Calculations on Rh1 Zn4 [I4/m, No. 87] with r²SCAN yield an E_hull of 40 meV per atom, an atomisation energy per atom of 2.55 eV atom⁻¹, an electronic DOS g(EF) of 0.31 per eV per atom, a bare Sommerfeld coefficient of 3.65 mJ/(mol K²) and a mass per unit volume of 8.89 g/cm³.
With r²SCAN, we obtain for Ga1 La2 Rh4 Sn3 [P-4m2, No. 115] an E_hull of 26 meV per atom, an atomisation energy per atom of 5.04 eV atom⁻¹, an electronic DOS g(EF) of 0.68 per eV per atom, a bare Sommerfeld coefficient of 16.0 mJ/(mol K²), a mass per unit volume of 8.75 g/cm³ and a SOC-corrected formation energy of -0.810 eV atom⁻¹.
With r2SCAN+rVV10, we obtain for Bi1 In2 Sn1 [Pmmn, No. 59] an E_hull of 33 meV per atom, an atomisation energy per atom of 2.81 eV atom⁻¹, an electronic DOS g(EF) of 0.41 per eV per atom, a bare Sommerfeld coefficient of 3.88 mJ/(mol K²), a mass per unit volume of 8.29 g/cm³ and a SOC-corrected formation energy of 0.010 eV atom⁻¹.
Calculations on C3 V4 Zn1 [P6_3/mmc, No. 194] with r²SCAN yield an E_hull of 47 meV per atom, an atomisation energy per atom of 5.89 eV atom⁻¹, an electronic DOS g(EF) of 0.41 per eV per atom, a bare Sommerfeld coefficient of 7.68 mJ/(mol K²) and a mass per unit volume of 6.12 g/cm³.
With r²SCAN, we obtain for C3 Ti2 V1 [Immm, No. 71] an E_hull of 22 meV per atom, an atomisation energy per atom of 6.98 eV atom⁻¹, an electronic DOS g(EF) of 0.34 per eV per atom, a bare Sommerfeld coefficient of 4.74 mJ/(mol K²) and a mass per unit volume of 5.22 g/cm³.
With r²SCAN, we obtain for Hf1 Sn1 Zr2 [P4/mmm, No. 123] an E_hull of 79 meV per atom, an atomisation energy per atom of 5.60 eV atom⁻¹, an electronic DOS g(EF) of 0.89 per eV per atom, a bare Sommerfeld coefficient of 8.44 mJ/(mol K²), a mass per unit volume of 9.04 g/cm³ and a SOC-corrected formation energy of -0.349 eV atom⁻¹.
With r²SCAN, we obtain for Si2 Y3 Zn1 [Pnma, No. 62] an E_hull of 16 meV per atom, an atomisation energy per atom of 4.59 eV atom⁻¹, an electronic DOS g(EF) of 0.44 per eV per atom, a bare Sommerfeld coefficient of 6.18 mJ/(mol K²) and a mass per unit volume of 4.73 g/cm³.
Calculations on Co1 Ni1 Ti4 [F-43m, No. 216] with r²SCAN yield an E_hull of 21 meV per atom, an atomisation energy per atom of 4.94 eV atom⁻¹, an electronic DOS g(EF) of 0.86 per eV per atom, a bare Sommerfeld coefficient of 12.18 mJ/(mol K²) and a mass per unit volume of 5.83 g/cm³.
With a learned potential, harmonic, on a structure that the potential relaxed and DFT didn't, we obtain for Ag15 Cu1 N32 Nb1 P15 [I-4, No. 82] (element: Cu) a first phononic band gap edge ratio from a machine-learned interatomic potential (upper/lower, 1 when there is no gap) of 1.13, a ZPE (MLIP) of 88.5 meV per atom, a MLIP vibrational entropy S_vib at 298 K of 1165 J/(mol K), a Cu-projected average phonon frequency ⟨ω⟩ (ML potential) of 113 cm⁻¹ and an rms displacement of Cu along one axis at 298 K from a machine-learned potential of 0.103 Å.
Calculations on ordered Hf2Sn0.5Ge0.5N [P-6m2, No. 187] with r²SCAN yield an E_hull of 127 meV per atom, an atomisation energy per atom of 6.41 eV atom⁻¹, an electronic DOS g(EF) of 0.36 per eV per atom, a bare Sommerfeld coefficient of 3.44 mJ/(mol K²), a mass per unit volume of 12.19 g/cm³ and a SOC-corrected formation energy of -1.134 eV atom⁻¹.
With r²SCAN, we obtain for As1 Cu1 Mg1 [P4/nmm, No. 129] a vibrational contribution to the entropy at 50 K of 12.0 J/(mol K), a vibrational contribution to the entropy at 100 K of 37.5 J/(mol K), a vibrational contribution to the entropy at 200 K of 78.6 J/(mol K), a vibrational contribution to the entropy at 298 K of 105.9 J/(mol K), a vibrational contribution to the entropy at 600 K of 156.9 J/(mol K) and a vibrational contribution to the entropy at 1000 K of 194.7 J/(mol K).
Calculations on the (110) surface of Hf5Rh4Zn [P4/mmm] (9.3 Å film) with PBEsol+DMFT yield a γel of 11.81 mJ/(mol K²).
Calculations on ScWN3 [R3c] with r2SCAN, harmonic yield an upper-to-lower edge frequency ratio of the lowest phonon band gap (r2SCAN, 1 if no gap) of 1.03, a r2SCAN ZPE of 73.3 meV per atom and a vibrational contribution to the entropy at 298 K using the r²SCAN functional of 90.0 J/(mol K).
With r²SCAN, we obtain for Ru1 Ta2 V1 [Fm-3m, No. 225] an E_hull of 33 meV per atom, an atomisation energy per atom of 7.04 eV atom⁻¹, an electronic DOS g(EF) of 0.47 per eV per atom, a bare Sommerfeld coefficient of 4.44 mJ/(mol K²), a mass per unit volume of 13.67 g/cm³ and a SOC-corrected formation energy of -0.332 eV atom⁻¹.
Calculations on Sr2PtCmO6 [P2_1/c, No. 14] with r²SCAN yield an E_hull of 0.0 meV per atom, an atomisation energy per atom of 5.41 eV atom⁻¹, an electronic DOS g(EF) of 0.69 per eV per atom, a bare Sommerfeld coefficient of 1.96 ×10⁻⁴ k_B/K per atom, a mass per unit volume of 8.40 g/cm³ and a total magnetic moment of 6 μB per formula unit.
Calculations on YPb3 [Pm-3m] with r²SCAN yield an E_hull of 17 meV per atom, an atomisation energy per atom of 3.51 eV atom⁻¹, an electronic DOS g(EF) of 0.66 per eV per atom, a bare Sommerfeld coefficient of 6.20 mJ/(mol K²), a mass per unit volume of 10.28 g/cm³ and a SOC-corrected formation energy of -0.392 eV atom⁻¹. In experiments on YPb3 (Pm-3m), the formation enthalpy is -112.1 kJ/mol (direct isoperibol calorimetry).
Calculations on Al6 Cu4 La1 [P-6m2, No. 187] with r²SCAN yield an E_hull of 13 meV per atom, an atomisation energy per atom of 4.10 eV atom⁻¹, an electronic DOS g(EF) of 0.25 per eV per atom, a bare Sommerfeld coefficient of 6.4 mJ/(mol K²) and a mass per unit volume of 5.30 g/cm³.
Calculations on P1 Pd6 Sb2 [P-62m, No. 189] with r²SCAN yield an E_hull of 56 meV per atom, an atomisation energy per atom of 4.09 eV atom⁻¹, an electronic DOS g(EF) of 0.55 per eV per atom, a bare Sommerfeld coefficient of 11.52 mJ/(mol K²), a mass per unit volume of 10.15 g/cm³ and a SOC-corrected formation energy of -0.408 eV atom⁻¹.
With PBEsol+DMFT, we obtain for Li2 Ru1 Zr3 [P4/mmm, No. 123] a γel of 19.458 mJ/(mol K²).
With r2SCAN, quasi-harmonic to first order, at constant pressure, with the electrons' part, if any, we obtain for Ge1 O5 Pb3 [P2_1, No. 4] a constant-pressure heat capacity Cp at 300 K computed with the r2SCAN functional of 188.1 J/(mol K).
Calculations on Ca2Cu3Ga2 [C2/m] with r²SCAN yield an E_hull of 61 meV per atom, an atomisation energy per atom of 3.36 eV atom⁻¹, an electronic DOS g(EF) of 0.39 per eV per atom, a bare Sommerfeld coefficient of 6.37 mJ/(mol K²) and a mass per unit volume of 5.14 g/cm³.
With r2SCAN+rVV10, we obtain for K2SiAs2 [Ibam] a CV at 50 K of 47.5 J/(mol K), a CV at 100 K of 82.5 J/(mol K), a CV at 200 K of 108.0 J/(mol K), a CV at 298 K of 116.0 J/(mol K), a CV at 600 K of 122.5 J/(mol K) and a CV at 1000 K of 124.0 J/(mol K).
With r²SCAN, we obtain for Ir1 Zn1 Zr4 [I422, No. 97] an E_hull of 44 meV per atom, an atomisation energy per atom of 5.67 eV atom⁻¹, an electronic DOS g(EF) of 0.95 per eV per atom, a bare Sommerfeld coefficient of 13.38 mJ/(mol K²), a mass per unit volume of 8.67 g/cm³ and a SOC-corrected formation energy of -0.447 eV atom⁻¹.
With r²SCAN, we obtain for Cu3V4S8 [Cm] an E_hull of 73 meV per atom, an atomisation energy per atom of 4.52 eV atom⁻¹, an electronic DOS g(EF) of 0.21 per eV per atom, a bare Sommerfeld coefficient of 7.5 mJ/(mol K²) and a mass per unit volume of 4.25 g/cm³.
Calculations on tungsten-nickel-boron-phosphorus metallic glass (40 at.% W, 25 at.% Ni, 10 at.% B and 25 at.% P) with r²SCAN (remark: a learned potential made the glass) yield a vibrational entropy at 300 K of 3.46 k_B per atom and a zero-point vibrational energy (ZPVE) of 43.6 meV per atom.
Calculations on a-Al13.1Ta12.1Ti8.4O66.5 with r2SCAN+rVV10 (remark: a learned potential made the glass) yield a vibrational entropy at 300 K of 2.07 k_B per atom and a zero-point vibrational energy (ZPVE) of 79.3 meV per atom.
With r2SCAN, quasi-harmonic to first order, at constant pressure, with the electrons' part, if any, we obtain for Os2 P2 Th1 [Pnma, No. 62] a constant-pressure heat capacity Cp at 300 K computed with the r2SCAN functional of 113.0 J/(mol K).
With r²SCAN, we obtain for Ge1 Ni1 V2 [P2_1/m, No. 11] an E_hull of 36 meV per atom, an atomisation energy per atom of 4.80 eV atom⁻¹, an electronic DOS g(EF) of 0.57 per eV per atom, a bare Sommerfeld coefficient of 5.40 mJ/(mol K²) and a mass per unit volume of 7.61 g/cm³.
With r²SCAN, we obtain for D88 Zr5Si3 an electron-phonon interaction constant λel-ph of 0.26, a share of the total EPC constant due to the three lowest-frequency phonon branches of 8 %, a SC transition temperature (Tc) of 0.00 K, a Tc^aniso of 0.00 K, an electronic heat capacity coefficient renormalised by electron-phonon coupling of 8.3 mJ/(K² mol of formula units) and a N_↑(EF) + N_↓(EF) of 0.35 per eV per atom. As measured, Zr5Si3 (P63/mcm) has a Sommerfeld coefficient of 23.36 mJ/(mol K²) (low-temperature specific heat).
With PBEsol+DMFT, we obtain for a (110)-oriented Co2 Ni1 surface [I4/mmm, No. 139] (thickness t = 5.2 Å) a γel of 120.78 mJ/(mol K²).
Calculations on Ag1 Al2 La1 Pt1 [P4/nmm, No. 129] with r²SCAN yield an E_hull of 3 meV per atom, an atomisation energy per atom of 4.77 eV atom⁻¹, an electronic DOS g(EF) of 0.61 per eV per atom, a bare Sommerfeld coefficient of 7.25 mJ/(mol K²), a mass per unit volume of 8.06 g/cm³ and a SOC-corrected formation energy of -0.830 eV atom⁻¹.
Calculations on Np2 P2 U3 [C2/m, No. 12] with r²SCAN yield an E_hull of 212 meV per atom, an atomisation energy per atom of 5.20 eV atom⁻¹, an electronic DOS g(EF) of 0.81 per eV per atom, a bare Sommerfeld coefficient of 13.44 mJ/(mol K²), a mass per unit volume of 15.03 g/cm³ and a SOC-corrected formation energy of -0.629 eV atom⁻¹.